Calculated properties

1. WTeS on HfSeS: r²SCAN+rVV10 with HSE06 band edges (remark: this method failed a lab check: barrier for holes) valence band offset ΔEv (positive if lower in WTeS) -0.102 eV
2. Sc2GeSe4 (space group R-3m): HSE06+D3(BJ) formation energy -0.7 eV/atom
3. Sr2(NO3)(OH)3 (space group P-62m), Li on Sr's site: DD-RSH-CAM (remark: further charges may be stable) acceptor ionization energy (0/1-) 3.01 eV, Ec − ε(0/1-) 4.52 eV
4. Sr6ZrO8 (space group Fm-3m), La on Sr's site, in the growth that favours it most: r²SCAN with HSE06 band edges (remark: further charges may be stable) formation energy at the VBM for charge state +2 -3.77 eV, formation energy at the VBM for charge state +1 -4.09 eV, formation energy at the VBM for charge state -1 6.17 eV